compound  symmetry  functional  electronic dielectric permittivity ε_el (r2SCAN meta-GGA)
ordered Ge0.875Si0.125  R3m, No. 160  DFT (r2SCAN)  15.89
ScAsO4 (scandium orthoarsenate)  I4_1/a, No. 88  DFT (r2SCAN)  4.24
RhBO3  R-3c, No. 167  DFT (r2SCAN)  6.90
Tl4Mo5O17  P-1, No. 2  DFT (r2SCAN)  4.27
α-tantalum oxide phosphate  -  DFT (r2SCAN)  3.72
Ag3Hg2In3Te8  P-4, No. 81  DFT (r2SCAN)  11.26
AgZn2GaO4  I-42m, No. 121  DFT (r2SCAN)  4.93
TeS  P3_221, No. 154  DFT (r2SCAN)  10.32
AgBiCl4  C2/c, No. 15  DFT (r2SCAN)  3.55
Sc2WO6  P321, No. 150  DFT (r2SCAN)  4.89
ScNbO4  I41md  DFT (r2SCAN)  5.20
SrAl2O(BO3)2  R-3c, No. 167  DFT (r2SCAN)  2.36